First-principles data

1. AgCo₃Ni₂ (space group P6̄m2, no. 187): GGA-PBEsol (remark: another spin order may be lower) total magnetic moment 6.27 μB per formula unit
2. Cl₆KNpRb₂ (space group P2₁/c, no. 14): r2SCAN+U total magnetic moment 4.0 μB per formula unit
3. MgPd₂V₂ (space group I4/mmm, no. 139): GGA-PBEsol (remark: the magnetic order is undecided) total magnetic moment 1.0 μB per formula unit
4. KSiY (space group P4/nmm, no. 129): r²SCAN total magnetic moment 0.00 μB per formula unit
5. Ni₂Zn₃ (space group P4/m, no. 83): r²SCAN total magnetic moment 0.00 μB per formula unit
6. CdF₆Rh (space group R3̄, no. 148): HISS total magnetic moment 1.00 μB per formula unit
7. FeO₆OsSr (space group P312, no. 149): PBEsol+U total magnetic moment 3.86 μB per formula unit
8. Sc2O2(SO4) (space group C222): PBE0 total magnetic moment 0.00 μB per formula unit
9. MgSi₅ (space group Cmcm, no. 63): GGA-PBEsol total magnetic moment 0.00 μB per formula unit
10. Ni(CN)2 (space group Fmm2): r²SCAN total magnetic moment 0.00 μB per formula unit
11. Cd₂SeTe (space group P4̄m2, no. 115): r2SCAN+rVV10 total magnetic moment 0.00 μB per formula unit
12. Cu₅MnNi (space group Cm, no. 8): HSE (remark: not the ground state) total magnetic moment 4.33 μB per formula unit
13. Ba2Zn4Mn2As2Te5 (space group P-3m1): r2SCAN+rVV10 total magnetic moment 0.00 μB per formula unit
14. CuSc₃ (space group Cmcm, no. 63): r²SCAN total magnetic moment 1.3 μB per formula unit
15. NPtTi₂ (space group Cmcm, no. 63): r²SCAN total magnetic moment 0.00 μB per formula unit
16. BaNa₂Te (space group I4/mmm, no. 139): r2SCAN+rVV10 (remark: the magnetic order is undecided) total magnetic moment 0.29 μB per formula unit
17. MnSe₄Sn (space group P1̄, no. 2): r2SCAN+rVV10 (remark: another spin order may be lower) total magnetic moment 2.96 μB per formula unit
18. CGaMnTa (space group P3̄m1, no. 164): HSE total magnetic moment 3.11 μB per formula unit
19. GaMn₂NNi (space group P4/mmm, no. 123): r²SCAN total magnetic moment 0.00 μB per formula unit
20. ThSiO4 (space group P21/c): r²SCAN total magnetic moment 0.00 μB per formula unit
21. W5Si3-type Si₃V₅: r²SCAN total magnetic moment 0.00 μB per formula unit
22. Si₆Ta₂W (space group I4/mmm, no. 139): r2SCAN+rVV10 total magnetic moment 0.00 μB per formula unit
23. B₂SSe (space group R3̄m, no. 166): r2SCAN+rVV10 total magnetic moment 0.00 μB per formula unit
24. F₆HgKRb (space group P3m1, no. 156): r²SCAN total magnetic moment 0.00 μB per formula unit
25. Nd₆O₇Se₂ (space group P2/m, no. 10): r²SCAN (remark: 4f moments left out) total magnetic moment 0.00 μB per formula unit
26. AlInP₂ (space group I4̄2d, no. 122): HSEsol total magnetic moment 0.00 μB per formula unit
27. EuGe₂Mg₂ (space group I4/mmm, no. 139): HSE (remark: another spin order may be lower) total magnetic moment 7.15 μB per formula unit
28. Ag₂Ti (space group P6/mmm, no. 191): optB86b-vdW total magnetic moment 0.00 μB per formula unit
29. pyrochlore O₇V₂Y₂: r2SCAN+U (remark: the magnetic order is undecided) total magnetic moment 2.00 μB per formula unit
30. Al₄O₁₂Ru₃ (space group P2₁/c, no. 14): r²SCAN total magnetic moment 0.00 μB per formula unit
31. SSe₃SiSr₂ (space group P2₁, no. 4): r2SCAN+rVV10 total magnetic moment 0.00 μB per formula unit
32. TlCl2 (space group I41/a): HSEsol total magnetic moment 0.00 μB per formula unit